Calculated properties

| Compound | Symmetry | Method | Result |
|---|---|---|---|
| hexagonal Ba5Ga5Sn | P-6m2 | DFT-r2SCAN | unit-cell volume (11 atoms) 345.3 Å³ |
| rhombohedral bismuth(III) selenide | - | DFT (LDA) | volume of the conventional unit cell (hexagonal axes, Z = 3) 418.2 Å³; volume per atom 27.88 Å³ |
| monoclinic Ti4Ga2Sn3Ge3 | Cm | DFT-r2SCAN | unit-cell volume 429.6 Å³; number of formula units Z 2 |
| trigonal Sr3Nb2CS4 | P312 | DFT-r2SCAN | unit cell volume 1734 Å³; number of formula units Z 8; volume per atom 21.67 Å³ |
| MgPt2Ga | P4/mmm | PET-MAD-S 1.6 (machine-learned potential) | cell volume V (Z = 1) 59.98 Å³; volume per atom 14.99 Å³ |
| monoclinic ordered SbSe0.5S1.5 | Cm | r²SCAN+D3(BJ) | volume of the unit cell 308.5 Å³; number of atoms in the cell 12; volume per atom 25.70 Å³ |
| cubic MgZrRhIr | F-43m | DFT-r2SCAN | unit cell volume 259.4 Å³; number of atoms in the cell 16 |
| orthorhombic Ag2TiSeTe2 | Cmc2_1 | DFT-r2SCAN | unit cell volume (24 atoms) 704.5 Å³ |
| Sc2InSn3 | I41/amd | DFT-r2SCAN | unit cell volume 557.8 Å³; number of atoms in the cell 24 |
| RuO2 | P42/mnm | DFT-PBEsol | cell volume 61.71 Å³; number of atoms in the cell 6 |
| monoclinic W7Ag | C2/m | HISS | unit cell volume (Z = 2) 253.7 Å³ |
| Ta7Ir | Pm-3 | SevenNet-0 (machine-learned potential) | unit cell volume (Z = 1) 144.7 Å³ |
| MgCu2-type ZrV2 | - | revPBE+D3 | unit cell volume (24 atoms) 372.0 Å³; volume per atom 15.50 Å³ |
| cubic VRh | Pm-3m | DFT-r2SCAN | unit cell volume (2 atoms) 27.84 Å³ |
| tetragonal Hf3Pd5 | P4/mmm | DFT-r2SCAN | conventional cell volume 137.4 Å³; number of formula units Z 1 |
| FePd | R-3m | vdW-DF-cx | volume of the conventional unit cell (hexagonal axes) 79.83 Å³; number of atoms in the cell 6; volume per atom 13.30 Å³ |